DFT results

Task: estimate the HSE06 result for a F(i) center in monoclinic LuSeO3F in P2_1/m.
Answer: charge-state transition level (+/−) referenced to the VBM 1.17 eV and charge-state transition level (+/−) under the CBM 4.24 eV

Task: estimate the HSE06 result for a N(O) center in B1 magnesium monoxide.
Answer: charge-state transition level (+/0) referenced to the VBM 1.06 eV, charge-state transition level (+/0) under the CBM 5.48 eV, charge-state transition level (0/−) referenced to the VBM 2.47 eV and charge-state transition level (0/−) under the CBM 4.08 eV

Q: What does HSE06 give for gallium-site vanadium in monoclinic GaIn3N4 in Cm (remark: further charges may be stable)?
A: The charge-state transition level (2+/+) referenced to the VBM is 0.89 eV and the charge-state transition level (2+/+) under the CBM is 0.12 eV.

Task: estimate the DD-RSH-CAM result for a Nb(Ga) center in monoclinic gallium orthoniobate in C2/m.
Answer: charge-state transition level (−/2−) referenced to the VBM 6.13 eV

Q: What does r2SCAN with HSE06 band edges give for interstitial Ti in rutile SnO2 in P42/mnm (remark: further charges may be stable)?
A: The charge-state transition level (4+/3+) referenced to the VBM is 2.08 eV and the charge-state transition level (4+/3+) under the CBM is 0.76 eV.

Q: What does r2SCAN with HSE06 band edges give for a S(P) center in triclinic RuP3 in P-1 (site 2i at 0.18 0.05 0.94) (remark: further charges may be stable)?
A: The charge-state transition level (+/0) referenced to the VBM is 1.91 eV and the charge-state transition level (+/0) under the CBM is 0.02 eV.

Q: What does HSE06 give for interstitial H in Mg2InPN4 in Pmn21?
A: The charge-state transition level (+/−) referenced to the VBM is 2.75 eV and the charge-state transition level (+/−) under the CBM is 0.46 eV.

Q: What does r2SCAN+rVV10 with HSE06 band edges give for an Al(Si) center in tetragonal CdCuAgSiTe4 in I-4?
A: The charge-state transition level (0/−) referenced to the VBM is 0.04 eV and the charge-state transition level (0/−) under the CBM is 1.13 eV.

Q: What does r2SCAN+rVV10 with HSE06 band edges give for O on Sb's site in Sr2ZnSbP in P21/m?
A: The charge-state transition level (+/−) referenced to the VBM is 0.30 eV and the charge-state transition level (+/−) under the CBM is 0.69 eV.

Q: What does r2SCAN give for a Ni(Si) center in melt-quenched amorphous silicon-nitrogen-oxygen (36.4 at.% Si, 18.2 at.% N and 45.5 at.% O) (mean over sites) (remark: the same calculation in HSE06 failed its lab check in oxides; a learned potential made the glass)?
A: The charge-state transition level (0/−) referenced to the VBM is 0.72 eV and the charge-state transition level (−/2−) referenced to the VBM is 2.48 eV.

Task: estimate the DD-RSH-CAM result for a V(Se) center in tetragonal Mg2TeSe in I-42d.
Answer: charge-state transition level (2+/0) referenced to the VBM 2.14 eV, charge-state transition level (2+/0) under the CBM 1.88 eV, charge-state transition level (0/−) referenced to the VBM 3.52 eV and charge-state transition level (0/−) under the CBM 0.50 eV

Task: estimate the r2SCAN with HSE06 band edges result for an O(i) center in monoclinic MoErO4Cl in C2/m (remark: 4f levels left out).
Answer: charge-state transition level (2+/+) referenced to the VBM 0.52 eV, charge-state transition level (2+/+) under the CBM 3.24 eV, charge-state transition level (+/0) referenced to the VBM 0.87 eV, charge-state transition level (+/0) under the CBM 2.89 eV, charge-state transition level (−/2−) referenced to the VBM 2.00 eV and charge-state transition level (−/2−) under the CBM 1.75 eV

Task: estimate the HSE06 result for C on N's site next to interstitial H in wurtzite AlN in P63mc.
Answer: charge-state transition level (+/0) referenced to the VBM 0.49 eV, charge-state transition level (+/0) under the CBM 5.11 eV, charge-state transition level (0/2−) referenced to the VBM 4.49 eV and charge-state transition level (0/2−) under the CBM 1.11 eV

Task: estimate the r2SCAN+rVV10 with HSE06 band edges result for In vacancy in In2Se2S in I41md (remark: further charges may be stable).
Answer: charge-state transition level (+/−) referenced to the VBM 1.14 eV, charge-state transition level (+/−) under the CBM 1.22 eV, charge-state transition level (−/2−) referenced to the VBM 1.76 eV, charge-state transition level (−/2−) under the CBM 0.59 eV, charge-state transition level (2−/3−) referenced to the VBM 1.81 eV and charge-state transition level (2−/3−) under the CBM 0.54 eV

Task: estimate the PBE0 result for the Hf(La)-H(i) associate in A-lanthanum sesquioxide (remark: a level of Hf_La–H_i(-1) may be missing; a level of Hf_La–H_i(-2) may be missing).
Answer: charge-state transition level (−/2−) referenced to the VBM 5.55 eV

Q: What does r2SCAN with HSE06 band edges give for a Mn(Er) center in xenotime erbium(III) phosphate (remark: 4f levels left out)?
A: The charge-state transition level (0/−) referenced to the VBM is 1.94 eV, the charge-state transition level (0/−) under the CBM is 6.15 eV, the charge-state transition level (−/3−) referenced to the VBM is 7.81 eV, the charge-state transition level (−/3−) under the CBM is 0.28 eV, the charge-state transition level (3−/4−) referenced to the VBM is 7.91 eV and the charge-state transition level (3−/4−) under the CBM is 0.18 eV.

Task: estimate the HSE06 result for Si on In's site next to interstitial H in CuAu-I ordered InGaAs2 in P-4m2 (an ordered alloy).
Answer: charge-state transition level (2+/0) referenced to the VBM 0.32 eV and charge-state transition level (2+/0) under the CBM 0.31 eV

Q: What does DD-RSH-CAM give for As vacancy in ZnInAsTe in R3m (remark: further charges may be stable)?
A: The charge-state transition level (3+/+) referenced to the VBM is 0.16 eV, the charge-state transition level (3+/+) under the CBM is 1.05 eV, the charge-state transition level (+/0) referenced to the VBM is 0.79 eV, the charge-state transition level (+/0) under the CBM is 0.42 eV, the charge-state transition level (0/−) referenced to the VBM is 0.79 eV and the charge-state transition level (0/−) under the CBM is 0.42 eV.

Q: What does r2SCAN with HSE06 band edges give for a Ga(Cd) center in tetragonal GaCd2AgS4 in I-42m?
A: The charge-state transition level (+/0) referenced to the VBM is 2.07 eV and the charge-state transition level (+/0) under the CBM is 0.03 eV.

Q: What does HSE06 give for a Cu(i) center in melt-quenched amorphous germanium-oxygen (33.3 at.% Ge and 66.7 at.% O) (mean over sites) (remark: this method failed its lab check; a learned potential made the glass)?
A: The charge-state transition level (+/−) referenced to the VBM is 4.31 eV and the charge-state transition level (+/−) under the CBM is 0.91 eV.

Task: estimate the HSE06 result for a H(i) center in baddeleyite-type tantalum oxide nitride.
Answer: charge-state transition level (+/−) referenced to the VBM 2.88 eV and charge-state transition level (+/−) under the CBM 0.28 eV

Task: estimate the HSE06 result for a V(Cu) center in orthorhombic ZrCuNaS3 in Cmcm.
Answer: charge-state transition level (0/−) referenced to the VBM 0.00 eV and charge-state transition level (0/−) under the CBM 1.40 eV

Task: estimate the r2SCAN result for an Al(Hf) center in m-hafnium(IV) oxide.
Answer: charge-state transition level (0/−) referenced to the VBM 0.19 eV

Q: What does HSE06 give for a Hf(Dy) center in trigonal dysprosium sesquioxide in P-3m1 (remark: further charges may be stable; 4f levels left out)?
A: The charge-state transition level (+/−) referenced to the VBM is 5.24 eV and the charge-state transition level (+/−) under the CBM is 0.51 eV.

Task: estimate the r2SCAN+rVV10 with HSE06 band edges result for interstitial H in Ag2CdSnSe3S in Cm.
Answer: charge-state transition level (+/0) referenced to the VBM 0.81 eV and charge-state transition level (+/0) under the CBM 0.01 eV

Task: estimate the r2SCAN+rVV10 with HSE06 band edges result for Li on Cd's site in CdZn4Te4Se in Imm2.
Answer: charge-state transition level (0/−) referenced to the VBM 0.04 eV and charge-state transition level (0/−) under the CBM 1.98 eV

Task: estimate the HSE06 result for a B(O) center in cubic yttrium sesquioxide (remark: further charges may be stable).
Answer: charge-state transition level (−/3−) referenced to the VBM 5.37 eV and charge-state transition level (−/3−) under the CBM 0.28 eV

Q: What does r2SCAN+rVV10 with HSE06 band edges give for a Sb(In) center in tetragonal AlInSb2 in P-4m2 (remark: further charges may be stable)?
A: The charge-state transition level (2+/+) referenced to the VBM is 0.25 eV, the charge-state transition level (2+/+) under the CBM is 1.01 eV, the charge-state transition level (+/0) referenced to the VBM is 0.65 eV and the charge-state transition level (+/0) under the CBM is 0.61 eV.

Task: estimate the HSE06 result for a P(O) center in rhombohedral ZnYPO in R-3m.
Answer: charge-state transition level (0/−) referenced to the VBM 0.02 eV and charge-state transition level (0/−) under the CBM 2.02 eV

Q: What does HSE06 give for Nb on Al's site in Ba2AlNbO6 in Fm-3m?
A: The charge-state transition level (2+/+) referenced to the VBM is 3.51 eV, the charge-state transition level (2+/+) under the CBM is 0.97 eV, the charge-state transition level (+/0) referenced to the VBM is 3.70 eV, the charge-state transition level (+/0) under the CBM is 0.78 eV, the charge-state transition level (0/−) referenced to the VBM is 3.81 eV and the charge-state transition level (0/−) under the CBM is 0.68 eV.

Task: estimate the r2SCAN with HSE06 band edges result for indium-site vanadium in tetragonal MoIn2O6 in P4_2/mnm (remark: further charges may be stable; Its formation energy is below zero at every Fermi level, so either the crystal takes up this defect in bulk, or a competing phase that would limit it isn't listed).
Answer: charge-state transition level (2+/+) referenced to the VBM 2.11 eV

Q: What does HSE06 give for a Si(Ga) center in stannite-type GaZn2CuSe4?
A: The charge-state transition level (+/0) referenced to the VBM is 1.78 eV and the charge-state transition level (+/0) under the CBM is 0.02 eV.